Calculated properties

r2SCAN shifted to the HSE06 gap run on schafarzikite-type MgSb₂O₄ finished: ordinary-ray index of refraction at a wavelength of 589 nm = 2.10, RI at 589 nm (along c) = 2.16
r2SCAN+U shifted to the HSE06 gap run on CeUO₄ [R3̄m] finished: ordinary-ray index of refraction at a wavelength of 589 nm = 1.75, RI at 589 nm (along c) = 1.00
r2SCAN shifted to the HSE06 gap run on US₂O₉ [P1̄] finished: refractive index at 589 nm in a direction 8° from the b axis = 1.66, n(589 nm) at 36° from c = 1.68, n (λ = 589 nm, E at 46° to a) = 1.76
r2SCAN+rVV10 shifted to the HSE06 gap run on RbLiCdTe₂ [I4̄m2] finished: ordinary-ray index of refraction at a wavelength of 589 nm = 2.59, RI at 589 nm (along c) = 2.65
r2SCAN+rVV10 shifted to the HSE06 gap run on CsTm5Te8 [C2/m] finished: n(589 nm) at 13° from c = 3.07, n (λ = 589 nm, E at 27° to a) = 3.19, refractive index at 589 nm for light polarized along b = 3.28
r2SCAN shifted to the HSE06 gap run on Mg3WO6 [P21/c] finished: n(589 nm) at 3° from c = 2.07, refractive index at 589 nm for light polarized along b = 2.11, refractive index at 589 nm nearly normal to the bc plane = 2.15
r2SCAN+U+rVV10 shifted to the HSE06 gap run on TlTiVCl₆ [C2/c] finished: n(589 nm) at 12° from c = 1.95, refractive index at 589 nm for light polarized along b = 1.96, n (λ = 589 nm, E at 12° to a) = 2.06
r2SCAN+rVV10 shifted to the HSE06 gap run on TlOsBr₆ [C2/c] finished: n (λ = 589 nm, E at 5° to a) = 2.29, refractive index at 589 nm for light polarized along b = 2.20, 589 nm index of refraction with vibration direction nearly normal to (001) = 2.61